Calculated properties

Q: What does r2SCAN give for MnHf6Te2 (P-62m)?
A: The Hf 5d PDOS per atom integrated over occupied states is 3.2, the centre of gravity of the occupied Hf 5d states with respect to the Fermi energy is -2.20 eV, the Mn 3d PDOS per atom integrated over occupied states is 5.8, the centre of gravity of the occupied Mn 3d states with respect to the Fermi energy is -2.31 eV, the Te 5s PDOS per atom integrated over occupied states is 1.5 and the centre of gravity of the occupied Te 5s states with respect to the Fermi energy is -13.60 eV.

Task: estimate the r2SCAN result for the 155Gd Mössbauer spectrum of GdBaO3 (Imma).
Answer: gadolinium isomer shift δIS (rel. to source in SmPd3 matrix) 0.10 mm/s, Gd quadrupole interaction eQV_zz -1.66 mm/s, main component Vzz of the EFG tensor at Gd -3.77 ×10²¹ V/m² and (Vxx − Vyy)/Vzz at the Gd site 0.36